compound & space group & functional & result \\
\hline
cubic IrRhCdGa & F$\bar{4}$3m & PET-OMat-S (machine-learned potential) & formation enthalpy -0.19 eV per atom \\
Hf2N2Se & P63/mmc & PET-OMat-S (machine-learned potential) & Hill shear modulus 75.63 GPa; isotropic Young's modulus in the Voigt–Reuss–Hill (VRH) scheme 196.5 GPa; relative energy vs. the P$\bar{3}$m1 polymorph -19.81 meV/atom; Poisson's ratio (Voigt–Reuss–Hill average) 0.299; polycrystalline longitudinal sound velocity 5.076 km/s; transverse wave speed c$_{T}$ in a polycrystalline solid 2.718 km/s \\